Calculated properties

| compound | space group | system | expt. | theory | remark | result |
|---|---|---|---|---|---|---|
| monoclinic Tl2HfBr4F2 | C2/m, no. 12 | - | - | r²SCAN+rVV10 | - | electron density of states mass 1.4 m_e; effective density of conduction states at 300 K 4.1e+19 per cm³; distance to the next conduction band 1.06 eV; hole mass 1.5 m_e; hole density of states mass 1.9 m_e; effective density of valence states at 300 K 6.5e+19 per cm³ |
| rhombohedral YAl3O6 | R3, no. 146 | uniaxial strain ε = +0.75% along [0001] | - | DFT-PBEsol | without LO-TO splitting | highest zone-center phonon 737 cm⁻¹ |
| Rb2LiAlF6 | P-3m1 | (11-20) surface, 11.7 Å film | - | DFT-HSE06 | - | surface electron affinity 1.31 eV |
| orthorhombic TaW2C | Cmmm, no. 65 | - | - | DFT-HSE06 | - | calculated band gap 0.00 eV |
| orthorhombic Nb2Co2Ni | Immm, no. 71 | - | - | DFT-r2SCAN | - | states at the Fermi level per eV per atom of its element (Nb 4d) 0.79; states at the Fermi level per eV per atom of its element (Co 3d) 0.55; states at the Fermi level per eV per atom of its element (Ni 3d) 0.63 |
| triclinic C13H14O6 | P-1, no. 2 | - | - | r²SCAN+rVV10 | - | energy above hull 177 meV/atom; cohesive energy 4.97 eV/atom; density 1.48 g/cm³ |
| SiSn | Iba2 | - | - | DFT-r2SCAN | - | lowest optical phonon at the zone centre (negative if imaginary) 72.19 cm⁻¹ |
| triclinic Ba4VN4 | P-1, no. 2 | n-type conduction | - | r²SCAN+SOC | The undoped crystal's own electrons and holes change the coefficient by 10 μV/K or more up to 10¹⁹ per cm³ at 300 K, up to 10²⁰ at 600 K and up to 10²¹ at 900 K, and the second set's often at heavier doping and lower temperature too. Those values hang on the gap, and on giving electrons and holes the same relaxation time. r2SCAN usually makes a gap too narrow. HSE06 gives these bands a gap of 0.36 eV | Seebeck coefficient at 900 K (doping 1e+18 per cm³) -9 μV/K; Seebeck coefficient at 900 K (doping 1e+19 per cm³) -15 μV/K; Seebeck coefficient at 900 K (doping 1e+20 per cm³) -68 μV/K; Seebeck coefficient at 900 K (doping 1e+21 per cm³) -117 μV/K |
| monoclinic Au2P3(110) | C2/m, no. 12 | terminated by a half layer of Au, with Au and P beneath | - | DFT-r2SCAN | - | surface energy 0.93 J/m² |
| trigonal HfTiAsP | P-3m1, no. 164 | - | - | DFT-r2SCAN | - | colour CIELAB (L*) 75; colour CIELAB (a*) 2; colour CIELAB (b*) 4; colour CIELAB (C*) 4 |
| monoclinic NaC2N3 | P21/c, no. 14 | substitutional O impurity at the N site | - | the study of a defect in HSE06 (on r²SCAN's structures) | - | defect's acceptor level by HSE06, above the valence-band top 3.53 eV; defect's deepest level by HSE06, from the nearer band edge 2.14 eV; dopant donor level below the conduction-band bottom, by HSE06 2.14 eV |
| Ti2V2Al | I4/mmm | - | - | DFT-r2SCAN | - | nearest neighbours (V–V) 2.62 Å; nearest neighbours (Ti–V) 2.70 Å; nearest neighbours (Ti–Al) 2.78 Å |
| triclinic C26H26O8 | P-1, no. 2 | - | - | r²SCAN+rVV10 | - | bulk over shear modulus 1.83; longitudinal sound speed 3.90 km/s; transverse sound speed 2.20 km/s; mean sound speed 2.44 km/s; Debye temperature 350 K; minimum lattice thermal conductivity 1.1 W/(m K) |
| monoclinic BaPd(PO4)2 | C2/m, no. 12 | substitutional F impurity at the O site, 4i site, fractional coordinates 0.32, 0, 0.88, in equilibrium with the competing phases the host would decompose into | - | r²SCAN with HSE06 band edges | further charges may be stable | formation energy with Fermi level in mid gap 0.41 eV |
| orthorhombic Sc2ZrN3 | Immm, no. 71 | - | - | DFT-PBEsol | - | volume 11.3 Å³ per atom |
| rhombohedral RbNaSr2Br6 | R3, no. 146 | - | - | r²SCAN+rVV10 | - | volume 36.6 Å³ per atom |
| tetragonal FePtInO6 | P42nm, no. 102 | - | - | r²SCAN+U | - | elastic constant (C11) 200 GPa; elastic constant (C12) 171 GPa; elastic constant (C13) 141 GPa; elastic constant (C33) 362 GPa; elastic constant (C44) 79.9 GPa; elastic constant (C66) 131 GPa |
| Sr2TaPt7P3 | I-4m2 | - | - | DFT-r2SCAN | - | plasma frequency 2.66 eV; rms Fermi velocity 3.29 ×10⁵ m/s; resistivity times mean free path 26.2 ×10⁻¹⁶ Ω m²; lowest plasma frequency 1.94 eV; highest plasma frequency 2.96 eV; resistivity times mean free path along best axis 21.9 ×10⁻¹⁶ Ω m² |
| hexagonal Hf2TiN(20-21) | P63/mmc, no. 194 | - | - | DFT-r2SCAN | - | surface energy 2.03 J/m² |
| rhombohedral Bi2GeTe4 (0001)/cubic PbF2 (111) stack | - | - | - | r²SCAN+rVV10 with HSE06 band edges | - | valence offset (film less substrate) 2.60 eV |
| monoclinic Ni3Sn4 | C2/m, no. 12 | applied [010]–[100] shear of +2.4% | unstrained Ni3Sn4 (C2/m): band gap = 0 eV (metallic, no gap) | BLYP | - | calculated band gap 0.00 eV |
| trigonal Cs3Tl(SeO3)2 | P-3m1, no. 164 | - | - | DFT-HSE06 | - | calculated band gap 4.02 eV |
| Ag4Zn3 | Cmmm | neutral Ag vacancy (15-fold site), 28-atom cell | - | r²SCAN+D4 | - | density of states within about 0.4 eV of the Fermi level 0.308 states/eV per atom |
| monoclinic BiNbO4 | Cc, no. 9 | - | BiNbO4 (phase not stated): density = 7.297 g/cm³ (from XRD lattice parameters) | DFT-r2SCAN | - | density 5.56 g/cm³; energy above competing phases 112 meV/atom |